With r²SCAN, we obtain for Ag4Mg4Ba5 [I4/m, No. 87] a free-carrier plasma energy without interband screening of 2.71 eV, a minimum unscreened plasma energy over polarizations of 2.26 eV, a lowest-energy plasmon of 7.89 eV, a plasmonic figure of merit −ε′/ε″ at 633 nm of 0.67, an αs (opaque sample) of 34 % and a T_lum (film thickness 10 nm) of 36 %.